First-principles data

Formula  Space group  System  measured  Method  Result
Pb4GeS2Se3  R-3m  -1.5% biaxial strain parallel to (11-20)  -  HSE06  c 51.20 Å; density 7.610 g cm⁻³; average nearest-neighbor distance ⟨dNN⟩ 2.910 Å; shortest S–neighbor distance in the first coordination shell 2.934 Å; largest S–ligand distance in the first coordination shell 2.981 Å; strain along the (11-20) plane normal 1.079 %
ilmenite cadmium metastannate  R-3  -2.4% [1-100] uniaxial strain  unstrained CdSnO3 (ilmenite, R-3): a = 5.453, c = 14.96 Å (298 K); unstrained CdSnO3 (perovskite type, Pnma): density 7.615 g/cm³ (X-ray cell volume)  HSE06  c 15.19 Å; density 7.184 g cm⁻³; average nearest-neighbor distance ⟨dNN⟩ 2.073 Å; shortest Cd–neighbor distance in the first coordination shell 2.209 Å; largest Cd–ligand distance in the first coordination shell 2.510 Å; average lateral strain 0.905 %
defect chalcopyrite mercury gallium selenide  -  -  a = 5.715, c = 10.78 Å (defect chalcopyrite, 298 K)  r2SCAN  c 10.845 Å